Lu3ScNi2Ga2 (space group I4mm)
functional: GGA-PBEsol
E_form: -0.53 eV per atom